r2SCAN run on Sm3Rh2 (R-3) (remark: metallic, and in good metals electrons carry most of the heat) finished: electronic thermal conductivity by Wiedemann Franz at 300 K = 4.3 W/(m K), bulk over shear modulus = 3.62, longitudinal sound speed = 3.30 km/s, transverse sound speed = 1.48 km/s, mean sound speed = 1.67 km/s, Debye temperature = 172 K, minimum lattice thermal conductivity = 0.41 W/(m K)
r²SCAN+rVV10 run on Bi2 In4 Sn1 Te1 (Cm) finished: shear modulus = 17 GPa, Young's modulus = 45 GPa
r2SCAN run on Al2 Co1 Mn1 (001) (P4/mmm), top layer 2 Al, then MnCo and, on the other side, top layer MnCo, then 2 Al finished: mean surface energy = 2.19 J/m², mean tensile surface stress averaged over directions = 1.2 N/m
r²SCAN+SOC run on Mn2 N1 Ni1 Zn1 (P4/mmm) finished: magnetic anisotropy constant = 1.23 MJ/m³, magnetic anisotropy energy = 0.22 meV per magnetic atom
r2SCAN run on BiZrNbO6 (P-31c) finished: gap slope with pressure = -30.2 meV/GPa, calculated gap slope with log volume = 4.07 eV, calculated least direct gap slope with log volume = 3.17 eV, hydrostatic bulk modulus = 135 GPa
PET-OMat-S (machine-learned potential) run on Cd1 Pb4 S3 Se2 (I4mm) finished: lowest optical phonon at the zone centre (negative if imaginary) = -28.70 cm⁻¹
r2SCAN run on B4 Ir1 La2 Ru4 (Fmmm) finished: reflectance (450 nm) = 45 %, reflectance (550 nm) = 44 %, reflectance (633 nm) = 44 %, reflectance (650 nm) = 44 %
HSE06 run on Ca12 Ge1 O4 Si1 Sn2 (Pmm2) finished: mean distance from Si to its 12 nearest neighbours = 3.351 Å